| crystal | space group | method | lowest q = 0 optical phonon frequency ν<sub>opt</sub> (minus sign if imaginary) [cm^-1] |
|---|---|---|---|
| Pt3Mg | Pm-3m | DFT-HSE06 | 121.5 |
| NiAs-type SnPt | #194 | SOGGA | 80.65 |
| Al<sub>3</sub>PtPd<sub>2</sub> | #123 | DFT-HSE06 | 68.72 |
| Au<sub>5</sub>W | #65 | DFT-HSE06 | 58.05 |